* ordered Ba0.75Sr0.25O (Cmmm): r²SCAN vib. free energy (50 K) 31 meV per atom, vib. free energy (100 K) 27 meV per atom, vib. free energy (200 K) 7 meV per atom, vib. free energy (298 K) -24 meV per atom, vib. free energy (600 K) -161 meV per atom, vib. free energy (1000 K) -402 meV per atom
* FeCa4O5 (C2/m): r2SCAN+U vib. free energy (50 K) 54 meV per atom, vib. free energy (100 K) 53 meV per atom, vib. free energy (200 K) 44 meV per atom, vib. free energy (298 K) 27 meV per atom, vib. free energy (600 K) -65 meV per atom, vib. free energy (1000 K) -245 meV per atom
* ZnGdCsSe3 (Cmcm): r2SCAN+rVV10 vib. free energy (50 K) 21 meV per atom, vib. free energy (100 K) 14 meV per atom, vib. free energy (200 K) -13 meV per atom, vib. free energy (298 K) -52 meV per atom, vib. free energy (600 K) -215 meV per atom, vib. free energy (1000 K) -491 meV per atom
* AlCoO3 (R-3): r2SCAN+U vib. free energy (50 K) 91 meV per atom, vib. free energy (100 K) 90 meV per atom, vib. free energy (200 K) 87 meV per atom, vib. free energy (298 K) 79 meV per atom, vib. free energy (600 K) 23 meV per atom, vib. free energy (1000 K) -105 meV per atom
* CaMgSn (P4/nmm): r²SCAN vib. free energy (50 K) 27 meV per atom, vib. free energy (100 K) 23 meV per atom, vib. free energy (200 K) 2 meV per atom, vib. free energy (298 K) -30 meV per atom, vib. free energy (600 K) -171 meV per atom, vib. free energy (1000 K) -419 meV per atom
* MnV2O5 (Cmcm): r2SCAN+U vib. free energy (50 K) 70 meV per atom, vib. free energy (100 K) 69 meV per atom, vib. free energy (200 K) 61 meV per atom, vib. free energy (298 K) 47 meV per atom, vib. free energy (600 K) -32 meV per atom, vib. free energy (1000 K) -192 meV per atom
* ordered Hg0.25Cd0.75Te (P-4m2): r2SCAN+rVV10 vib. free energy (50 K) 15 meV per atom, vib. free energy (100 K) 6 meV per atom, vib. free energy (200 K) -28 meV per atom, vib. free energy (298 K) -74 meV per atom, vib. free energy (600 K) -258 meV per atom, vib. free energy (1000 K) -563 meV per atom
* Ba2Sc2O5 (Ima2): r²SCAN vib. free energy (50 K) 53 meV per atom, vib. free energy (100 K) 50 meV per atom, vib. free energy (200 K) 38 meV per atom, vib. free energy (298 K) 17 meV per atom, vib. free energy (600 K) -85 meV per atom, vib. free energy (1000 K) -279 meV per atom
* RbS3 (P-1): r2SCAN+rVV10 vib. free energy (50 K) 33 meV per atom, vib. free energy (100 K) 26 meV per atom, vib. free energy (200 K) 1 meV per atom, vib. free energy (298 K) -35 meV per atom, vib. free energy (600 K) -186 meV per atom, vib. free energy (1000 K) -445 meV per atom
* Nd2Cu2Cd (Cmmm): r²SCAN vib. free energy (50 K) 17 meV per atom, vib. free energy (100 K) 10 meV per atom, vib. free energy (200 K) -20 meV per atom, vib. free energy (298 K) -62 meV per atom, vib. free energy (600 K) -234 meV per atom, vib. free energy (1000 K) -523 meV per atom
* ZrSrSi2O7 (C2): r²SCAN vib. free energy (50 K) 84 meV per atom, vib. free energy (100 K) 82 meV per atom, vib. free energy (200 K) 75 meV per atom, vib. free energy (298 K) 61 meV per atom, vib. free energy (600 K) -15 meV per atom, vib. free energy (1000 K) -169 meV per atom
* antimony trifluoride (SbF3) (Pnma): r2SCAN+rVV10 vib. free energy (50 K) 44 meV per atom, vib. free energy (100 K) 40 meV per atom, vib. free energy (200 K) 22 meV per atom, vib. free energy (298 K) -5 meV per atom, vib. free energy (600 K) -127 meV per atom, vib. free energy (1000 K) -347 meV per atom
* YbCsS2 (P6_3/mmc): r2SCAN+rVV10 vib. free energy (50 K) 27 meV per atom, vib. free energy (100 K) 21 meV per atom, vib. free energy (200 K) -2 meV per atom, vib. free energy (298 K) -36 meV per atom, vib. free energy (600 K) -184 meV per atom, vib. free energy (1000 K) -439 meV per atom
* Ba2PtTiO6 (Fm-3m): r²SCAN vib. free energy (50 K) 58 meV per atom, vib. free energy (100 K) 56 meV per atom, vib. free energy (200 K) 46 meV per atom, vib. free energy (298 K) 27 meV per atom, vib. free energy (600 K) -68 meV per atom, vib. free energy (1000 K) -251 meV per atom
* Al5Rh2 (P6_3/mmc): r²SCAN vib. free energy (50 K) 44 meV per atom, vib. free energy (100 K) 43 meV per atom, vib. free energy (200 K) 31 meV per atom, vib. free energy (298 K) 9 meV per atom, vib. free energy (600 K) -97 meV per atom, vib. free energy (1000 K) -297 meV per atom
* InCdAsS (R3m): r2SCAN+rVV10 vib. free energy (50 K) 28 meV per atom, vib. free energy (100 K) 22 meV per atom, vib. free energy (298 K) -35 meV per atom, vib. free energy (600 K) -183 meV per atom, vib. free energy (1000 K) -438 meV per atom